Computed values

MS1 run on RuGa2 in Fddd, +1% biaxial strain in the (001) plane finished: mean atomic volume = 14 A^3/atom